VAlO3 (space group P21/m)
functional: GGA-PBEsol
remark: not the ground state
cell volume V: 106.8 Å³
number of atoms in the cell: 10

simple cubic Bi
functional: SCAN
cell volume V (1 atom): 33.64 Å³

Sc6TeO12 (space group R-3)
functional: r²SCAN
cell volume V (hexagonal axes, Z = 3): 647.5 Å³

YAuO2 (space group P6_3/mmc)
functional: CHGNet 0.3.0+D3(BJ) (machine-learned potential)
cell volume V: 131.5 Å³
number of formula units Z: 2

Y2Ag (space group P-62m)
functional: GGA-PBEsol
cell volume V (Z = 3): 236.8 Å³

V4Ta (space group R-3m)
functional: GGA-PBEsol
cell volume V (hexagonal axes): 209.0 Å³
number of atoms in the cell: 15
volume per atom: 13.93 Å³

SrGeSSe (space group P4/mmm)
functional: LDA
cell volume V (4 atoms): 96.46 Å³
volume per atom: 24.12 Å³

La2Al2Si2As (space group R-3m)
functional: r²SCAN+rVV10
cell volume V (hexagonal axes, 21 atoms): 500.2 Å³

TbInS2 (space group R-3m)
functional: MACE-MPA-0 (machine-learned potential)
cell volume V (hexagonal axes): 318.1 Å³
number of atoms in the cell: 12

ZnHPTeO6 (space group P2_1)
functional: vdW-DF-cx
cell volume V: 234.0 Å³
number of atoms in the cell: 20
volume per atom: 11.70 Å³

CdMg4Te5 (space group Cm)
functional: GGA-PBEsol
cell volume V: 671.3 Å³
number of formula units Z: 2

zinc-blende HgSe
functional: r²SCAN
cell volume V (Z = 4): 237.5 Å³

Ba2ZnBi2 (space group Ibam)
functional: PBEsol+D3(BJ)
cell volume V (20 atoms): 693.8 Å³
volume per atom: 34.69 Å³

GeAs (space group I4mm)
functional: r²SCAN+rVV10
cell volume V: 80.36 Å³
number of formula units Z: 2
volume per atom: 20.09 Å³

BaAu2 (space group P6/mmm)
functional: r²SCAN
remark: doubtful
cell volume V (3 atoms): 85.03 Å³
volume per atom: 28.34 Å³

Cu2InAlSe4 (space group I-4)
functional: r²SCAN
cell volume V: 368.8 Å³
number of formula units Z: 2